According to r²SCANh, CsZr2Ti3NbO13 (space group No. 2) has a unit-cell volume (80 atoms) of 1402 Å³. According to PBEsol, K2CaCdSb2 (space group P-4m2) has a unit-cell volume (Z = 1) of 201.8 Å³.